{"formula": "BaYb2Se4", "sg": "Pnma", "xc": "r2SCAN+rVV10", "5d-projected local density of states at the Fermi level per eV per barium atom": 0.056, "5d-projected local density of states at the Fermi level per eV per ytterbium atom": 0.050, "4f-projected local density of states at the Fermi level per eV per ytterbium atom": 2.24, "4p-projected local density of states at the Fermi level per eV per selenium atom": 0.47}
{"formula": "Tl2AgIn3F12", "sg": "R-3m", "xc": "r2SCAN + spin-orbit coupling", "spin splitting of the valence band [meV]": 0.00, "linear spin-splitting coefficient for holes [eV Å]": 0.00, "conduction-band spin splitting Δ_c [meV]": 0.00, "SOC-induced spin-splitting parameter α (conduction band) [eV Å]": 0.00}
{"formula": "Y3Pd2In3", "sg": "P-62m", "case": "(0001) in-plane biaxial strain of -0.8%", "xc": "DFT-r2SCAN", "strain perpendicular to the (0001) plane [%]": 0.902}
{"formula": "BaAl2Se4", "sg": "P4/nbm", "xc": "r2SCAN+rVV10", "m*_DOS (electrons) [m_e]": 0.52, "conduction-band effective DOS at 300 K [cm^-3]": 9.5e+18, "energy difference between the first and second conduction bands [eV]": 0.40, "hole effective mass m_h* [m_e]": 1.2, "valence band DOS mass [m_e]": 3.8, "effective density of states at the valence band edge at 300 K [cm^-3]": 1.9e+20}
{"formula": "Pb2RuBiO6", "sg": "Fm-3m", "xc": "MVS", "magnetic moment per atom [μ_B/atom]": 0.30}
{"formula": "V3SiC", "sg": "Pnma", "xc": "DFT-r2SCAN", "stiffness coefficient c44 [GPa]": 164, "stiffness coefficient c55 [GPa]": 124, "stiffness coefficient c66 [GPa]": 186}
{"formula": "cubic RbCl(110) on orthorhombic Ca2SnO4(101)", "xc": "r2SCAN+rVV10", "work of separation [J/m^2]": 0.647, "shortest nearest-neighbor distance across the interface [angstrom]": 2.67, "potential step due to the interface dipole [eV]": -0.109}
{"formula": "TaS2/3C-SiC(110) interface", "xc": "r2SCAN with HSE06 band edges", "remark": "this method failed its lab check", "Φ_Bn [eV]": -0.24, "Φ_Bp [eV]": 2.46}
{"formula": "TlCdSbBr6", "sg": "P312", "xc": "DFT-r2SCAN", "ΔE_f [eV atom⁻¹]": -0.99}
{"formula": "BaCuSi4O10", "sg": "P4/ncc", "xc": "DFT-r2SCAN", "remark": "without LO-TO splitting", "maximum zone-center phonon frequency (no LO-TO splitting) [1/cm]": 1291}
{"formula": "LaYNi", "sg": "P21/m", "xc": "DFT-r2SCAN", "stiffness coefficient c44 [GPa]": 19.9, "stiffness coefficient c55 [GPa]": 16.0, "stiffness coefficient c66 [GPa]": 35.4, "stiffness coefficient c15 [GPa]": -1.1, "stiffness coefficient c25 [GPa]": -6.4, "stiffness coefficient c35 [GPa]": 10.3}
{"formula": "TiVO3", "sg": "R3c", "case": "j: 0.2, double counting: fixed, kelvin: 600", "xc": "r2SCAN+DMFT at 600 K with J = 0.2 eV and a fixed double counting, paramagnetic", "band gap of the paramagnetic state from DMFT [eV]": 0.0, "largest persistent on-site moment along one axis in the paramagnetic DMFT solution [μB]": 1.27, "largest instantaneous local magnetic moment along one axis from DMFT [μB]": 1.86}